Computed values

| formula | method | Fermi-level DOS projected onto Ni 3d orbitals (per eV per Ni atom) | Fermi-level DOS projected onto Nb 4d orbitals (per eV per Nb atom) | Fermi-level DOS projected onto Ga 4s orbitals (per eV per Ga atom) | Fermi-level DOS projected onto Ga 4p orbitals (per eV per Ga atom) |
|---|---|---|---|---|---|
| Heusler Ni2NbGa | r2SCAN | 0.55 | 0.70 | 0.011 | 0.19 |